DFT results

The (010) surface of LiScSiO4 [Pnma] was studied in r2SCAN+rVV10, where its surface energy γ equals 1.29 J m⁻².
The (100) face of orthorhombic In₃P₂As [Pmn2₁] (4.2 Å thin film) was studied in DFT-HSE06, where its surface energy γ equals 0.50 J m⁻².
The (102) face of orthorhombic ScAsTe₃ [Pnma] was studied in r2SCAN+rVV10 (remark: may be polar), where its surface energy γ equals 0.27 J m⁻².
Within DFT-r2SCAN, the (110) surface of Zn2Sb3As [P41] is found to have a surface energy γ of 0.52 J m⁻².
The (105) face of tetragonal CaRh₂Si₂ [I4/mmm] was studied in DFT-r2SCAN, where its surface energy γ equals 1.46 J m⁻².
Within r2SCAN+rVV10, the (0001) surface of ScSb3Te6 [R-3m] is found to have a surface energy γ of 0.15 J m⁻².
The (112̄0) face of rhombohedral Tl₂MgNiAl₁₄F₄₈ [R3m] was studied in DFT-r2SCAN, where its surface energy γ equals 0.87 J m⁻².
The (170) surface of TiWB3 [Cmcm] was studied in DFT-r2SCAN, where its surface energy γ equals 2.78 J m⁻².
Within DFT-r2SCAN, the (131̄) face of monoclinic MnAl₅ [C2/m] is found to have a surface energy γ of 0.93 J m⁻².
Within PET-OMat-S (machine-learned potential), the (112̄0) face of rhombohedral VFe₄AlSi₂ [R3̄m] (3.9 Å thin film) is found to have a surface energy γ of 2.22 J m⁻².
The (1-20) surface of La17Sc6SbO36 [P1] was studied in DFT-r2SCAN (remark: may be polar), where its surface energy γ equals 1.02 J m⁻².
Within DFT-PBEsol, the (101) surface of LaRhGeO [P4/nmm] (11.1 Å film) is found to have a surface energy γ of 1.42 J m⁻².
The (015) face of orthorhombic Li₄Pr₃Ge₄ [Immm] was studied in DFT-r2SCAN (remark: perhaps lowered by a distortion), where its surface energy γ equals 1.06 J m⁻².
Within MACE-MPA-0 (machine-learned potential), the (10-10) surface of YAgSe2 [P-3m1] (13.9 Å film) is found to have a surface energy γ of 0.55 J m⁻².
The (221) surface of Ti3Co8ZnSi4 [Pm-3m] was studied in DFT-r2SCAN, where its surface energy γ equals 2.56 J m⁻².
Within DFT-r2SCAN, the (101̄4) face of rhombohedral MnFeTi₂O₆ [R3] (remark: may be polar) is found to have a surface energy γ of 1.48 J m⁻².
Within DFT-r2SCAN, the (101) face of tetragonal Ag₂Cu₂O₃ [I4₁/amd] (remark: may be polar) is found to have a surface energy γ of 0.83 J m⁻².
Experimentally, InAs (F-43m) has a surface energy of 0.43 J/m² (single crystal, (110) face, indentation). Within r2SCAN+rVV10, the (100) face of InAs is found to have a surface energy γ of 0.87 J m⁻².
The (314̄) face of monoclinic Cu₂IrO₅ [C2/c] was studied in DFT-r2SCAN, where its surface energy γ equals 0.91 J m⁻².
The (011̄5) face of rhombohedral Zr₂Co₂SnTe [R3m] (NM calculation) was studied in r2SCAN+rVV10 (remark: may be polar), where its surface energy γ equals 1.97 J m⁻².
Within DFT-r2SCAN, the (101̄2) face of trigonal KHg₂AlTe₄ [P3₁21] is found to have a surface energy γ of 0.21 J m⁻².
Within DFT-r2SCAN, the (101̄4) face of rhombohedral NaYO₂ [R3̄m] is found to have a surface energy γ of 0.83 J m⁻².
Within DFT-PBEsol, the (110) face of tetragonal Ta₂AuAl [P4/mmm] (6.0 Å thin film) is found to have a surface energy γ of 2.37 J m⁻².
Within DFT-r2SCAN, the (101) face of orthorhombic RhGe is found to have a surface energy γ of 1.57 J m⁻².
Within DFT-r2SCAN, the (010) face of orthorhombic Sr₄RhTaO₈ [Cmmm] (terminated by 2 O over 2 Sr) is found to have a surface energy γ of 0.83 J m⁻².
The (101̄0) face of rhombohedral InNiF₆ [R3̄] (5.8 Å thin film) was studied in DFT-PBEsol, where its surface energy γ equals 0.53 J m⁻².
Within DFT-r2SCAN, the (101) face of monoclinic Sc₃Hf₂N₄ [C2/m] is found to have a surface energy γ of 1.65 J m⁻².
The (0001) face of omega-Hf was studied in DFT-r2SCAN, where its surface energy γ equals 2.21 J m⁻².
The (101) face of tetragonal ordered Hf₀.₅Ti₀.₅O₂ [I4₁/a] (terminated by O over Hf) was studied in DFT-r2SCAN, where its surface energy γ equals 1.47 J m⁻².
The (114) face of orthorhombic BaGe₅ [Imma] was studied in DFT-r2SCAN (remark: perhaps lowered by a distortion), where its surface energy γ equals 0.49 J m⁻².
The (011) surface of Na2AlNbO5 [Ima2] was studied in DFT-r2SCAN, where its surface energy γ equals 1.04 J m⁻².
The (001) face of tetragonal ZrNb [P4/nmm] was studied in DFT-r2SCAN, where its surface energy γ equals 1.30 J m⁻².